Calculated properties

compound  space group  functional  absorption of a small sphere in water (400 to 700 nm) [μm²/μm³]  absorption of a small sphere in water (700 to 1350 nm) [μm²/μm³]
PtRhMg₂  P4/mmm, tetragonal  r2SCAN  21  4.8
Zr2Ni3CuAl2  P3m1  r2SCAN  11  7.3
Ni₄Ca₂As₃P  P4̄m2, tetragonal  r2SCAN  26  6.5
GaAu₇  Fm3̄m, cubic  r2SCAN  25  2.7
Ga₇Ni₂Y₂Ge  I4mm, tetragonal  r2SCAN  12  4.6
ZnBaP₂  I4/mmm, tetragonal  r2SCAN  12  14
Al₃Ag₄MgBa₂  P4̄m2, tetragonal  r2SCAN  28  5.0
AlY₄Si₃  Pmm2, orthorhombic  r2SCAN  14  7.8
CoNi₃Te₈  C2/m, monoclinic  r2SCAN+rVV10  19  4.5
Zn₂RhBaGe  P4/mmm, tetragonal  r2SCAN  12  5.7
BiRuMg  I4/mmm, tetragonal  r2SCAN  13  3.8
Pt7Ga  Fm-3m  r2SCAN  15  2.7
Al₆ZnAg₅  Cmmm, orthorhombic  r2SCAN  14  1.2
Be₁₂Au  I4/mmm, tetragonal  r2SCAN  10  6.8
Mg₂Ra₃As₄  C2/m, monoclinic  r2SCAN+rVV10  5.7  0.97
Pd₈SiSb₂  C2/m, monoclinic  r2SCAN  21  4.9